crystal	symmetry	theory	distance to the convex hull [meV/atom]	cohesive energy per atom [eV atom⁻¹]	D(E_F) [per eV per atom]	unrenormalized Sommerfeld coefficient γ_0 [mJ/(mol K²)]	volumetric mass density [g/cm^3]	formation energy E_f calculated with spin–orbit coupling (SOC) [eV atom⁻¹]
Pd1 Se2 Te1	P2/c, monoclinic	r²SCAN	94	3.01	0.51	4.80	6.68	-0.158